First-principles data

r²SCAN+rVV10 with HSE06 band edges gives CaF$_{2}$(111) covered by rhombohedral MoS$_{2}$(0001) a valence offset (film less substrate) of 3.79 eV and a conduction offset (film less substrate) of -4.29 eV.